First-principles data

r²SCAN predicts that IrB (P4/nmm) has an Ir 5d PDOS at EF (states/eV/Ir atom) of 0.40 and a B 2p PDOS at EF (states/eV/B atom) of 0.10.
r²SCAN predicts that Cu2 Zn20 Zr1 (Fd-3m) has a Zr 4d PDOS at EF (states/eV/Zr atom) of 1.48, a Cu 3d PDOS at EF (states/eV/Cu atom) of 0.091 and a Zn 3d PDOS at EF (states/eV/Zn atom) of 0.008.
r2SCAN+rVV10 predicts that As1 Eu2 O1 Sb1 Sr2 (I4mm) has an As 4p PDOS at EF (states/eV/As atom) of 0.015 and an O 2p PDOS at EF (states/eV/O atom) of 0.016.
r²SCAN gives Au4 Bi1 In1 (Cmcm) an Au 5d PDOS at EF (states/eV/Au atom) of 0.075, an In 5s PDOS at EF (states/eV/In atom) of 0.14, an In 5p PDOS at EF (states/eV/In atom) of 0.31, a Bi 6s PDOS at EF (states/eV/Bi atom) of 0.020 and a Bi 6p PDOS at EF (states/eV/Bi atom) of 0.50.